Simulation summary

At the vdW-DF-C09 level, Ga5InN6 (Cm) shows a volume of the unit cell of 294.3 Å³ and a number of atoms in the cell of 24. At the DFT (PBEsol) level, ordered In$_{0.75}$Ga$_{0.25}$Te$_{0.75}$Se$_{0.25}$ (Cm) shows a volume of the unit cell (16 atoms) of 431.3 Å³. At the DFT (r2SCAN) level, wollastonite-type calcium metagermanate shows a volume of the unit cell of 434.1 Å³ and a number of formula units Z of 6. At the DFT (r2SCAN) level, MgB2O4 (Cccm) shows a volume of the unit cell (28 atoms) of 228.6 Å³ and a volume per atom of 8.163 Å³. According to r2SCAN+rVV10, KHf$_{4}$S$_{8}$ (R-3m) has a volume of the unit cell (hexagonal axes) of 1035 Å³ and a number of atoms in the cell of 39. At the MACE-MPA-0 (machine-learned potential) level, BaZn$_{2}$O$_{3}$ (Immm) shows a volume of the unit cell of 167.2 Å³ and a number of atoms in the cell of 12. According to DFT (PBE), Li$_{4}$SiCO$_{6}$ (C2) has a volume of the unit cell (Z = 2) of 255.2 Å³. At the DFT (PBEsol) level, AuAg$_{2}$In (P-3m1) shows a volume of the unit cell (Z = 1) of 72.85 Å³. At the DFT (r2SCAN) level, ScTiN$_{2}$ (P4/mmm) shows a volume of the unit cell (Z = 1) of 41.32 Å³. According to DFT (r2SCAN), Ca$_{4}$AsP$_{11}$ (P1) has a volume of the unit cell of 359.1 Å³ and a number of formula units Z of 1. At the r2SCAN+rVV10 level, RbLu$_{2}$ScO$_{5}$ (R3m) shows a volume of the unit cell (hexagonal axes, Z = 3) of 375.6 Å³. At the DFT (r2SCAN) level, Cs2HgSnS4 (C2) shows a volume of the unit cell of 526.4 Å³, a number of formula units Z of 2 and a volume per atom of 32.90 Å³. According to DFT (PBEsol), chalcopyrite zinc germanium phosphide has a volume of the unit cell (16 atoms) of 315.1 Å³. At the DFT (PBEsol) level, KC (I4$_{1}$/acd) shows a volume of the unit cell of 821.2 Å³ and a number of atoms in the cell of 32. At the DFT (r2SCAN) level, In$_{2}$GaSbP$_{2}$ (C2/m) shows a volume of the unit cell (Z = 2) of 260.5 Å³. According to optB88-vdW, LiIn$_{2}$BiSeS (Imm2) has a volume of the unit cell (Z = 2) of 354.9 Å³ and a volume per atom of 29.58 Å³.